Calculated properties

| Formula | Symmetry | Case | Functional | Remark | Result |
|---|---|---|---|---|---|
| BBiS4Sn | P21, no. 4 | - | r²SCAN and r²SCAN+rVV10 | - | electronic permittivity 7.68; ionic permittivity 19.1; refractive index 2.77; birefringence 0.451; reflectance below the gap 0.221; electronic polarisability 26.8 Å³ per formula unit |
| CuLi2Sn2 | I41/amd, no. 141 | - | r2SCAN | - | electrons per atom (filled shells, Cu 3d) 9.8; band centre from the Fermi level (filled shells, Cu 3d) -3.14 eV; electrons per atom (filled shells, Sn 5s) 1.5; band centre from the Fermi level (filled shells, Sn 5s) -7.24 eV; electrons per atom (filled shells, Sn 5p) 3.2; band centre from the Fermi level (filled shells, Sn 5p) -2.47 eV |
| AuHgTe2Tl | P2/c, no. 13 | - | r²SCAN+rVV10 | - | states at the Fermi level 0.026 per eV per atom |
| F22O2SrZr6 | P63mc, no. 186 | V(F) defect, site 2a at 0 0 0.31, in the growth that favours it most | r²SCAN with HSE06 band edges | The perfect crystal gains by a distortion that a defect or a carrier set off in another calculation, so it is probably unstable at 0 K, and these numbers are for the undistorted form; Its formation energy is below zero at every Fermi level, so either the crystal takes up this defect in bulk, or a competing phase that would limit it isn't listed | formation energy with Fermi level at valence band top (charge +1) -5.89 eV; formation energy with Fermi level at valence band top (charge 0) -0.36 eV; formation energy with Fermi level at valence band top (charge -1) 6.34 eV |